Simulation summary

When CoITe2 in P-1, triclinic is calculated with r2SCAN+rVV10, the formation energy relative to the convex hull is 52 meV per atom, the cohesive energy is 2.99 eV per atom, the D(EF) is 0.50 per eV per atom, the Sommerfeld constant without mass enhancement is 4.72 mJ/(mol K²), the ρ_calc is 7.00 g cm⁻³ and the DFT+SOC formation energy is -0.134 eV per atom.

We ran r²SCAN on intermetallic Co2NbGa in P6_3/mmc, hexagonal and found that its formation energy relative to the convex hull is 122 meV per atom, its cohesive energy is 4.90 eV per atom, its D(EF) is 0.27 per eV per atom, its Sommerfeld constant without mass enhancement is 2.52 mJ/(mol K²) and its ρ_calc is 8.55 g cm⁻³.

When La3GeSe2 in Immm is calculated with r2SCAN+rVV10, the formation energy relative to the convex hull is 0.0 meV per atom, the cohesive energy is 5.62 eV per atom, the D(EF) is 0.33 per eV per atom, the Sommerfeld constant without mass enhancement is 4.68 mJ/(mol K²) and the ρ_calc is 6.15 g cm⁻³.

We ran r²SCAN on C14 NdOs2 (remark: 4f levels left out) and found that its formation energy relative to the convex hull is 0.0 meV per atom, its D(EF) is 0.98 per eV per atom, its Sommerfeld constant without mass enhancement is 6.90 mJ/(mol K²), its ρ_calc is 15.51 g cm⁻³ and its DFT+SOC formation energy is -0.176 eV per atom.

We ran r²SCAN on the barium palladium silicide Ba4Pd2Si21 in Ama2, orthorhombic and found that its formation energy relative to the convex hull is 0.0 meV per atom, its cohesive energy is 4.54 eV per atom, its D(EF) is 0.21 per eV per atom, its Sommerfeld constant without mass enhancement is 13.0 mJ/(mol K²) and its ρ_calc is 4.00 g cm⁻³.

When the lanthanum copper hafnium sulfide La2CuHfS5 in Cmc2_1, orthorhombic is calculated with r²SCAN, the formation energy relative to the convex hull is 76 meV per atom, the cohesive energy is 5.61 eV per atom, the D(EF) is 0.18 per eV per atom, the Sommerfeld constant without mass enhancement is 3.78 mJ/(mol K²), the ρ_calc is 5.97 g cm⁻³ and the DFT+SOC formation energy is -1.952 eV per atom.

When RhPt6Cu in P4/mmm is calculated with r²SCAN, the formation energy relative to the convex hull is 4 meV per atom, the cohesive energy is 5.51 eV per atom, the D(EF) is 0.97 per eV per atom, the Sommerfeld constant without mass enhancement is 18.32 mJ/(mol K²), the ρ_calc is 18.86 g cm⁻³ and the DFT+SOC formation energy is -0.074 eV per atom.

We ran r²SCAN on BaLa8Ir5 in C2/m and found that its formation energy relative to the convex hull is 16 meV per atom, its cohesive energy is 5.60 eV per atom, its D(EF) is 0.73 per eV per atom, its Sommerfeld constant without mass enhancement is 24.1 mJ/(mol K²), its ρ_calc is 7.71 g cm⁻³ and its DFT+SOC formation energy is -0.634 eV per atom.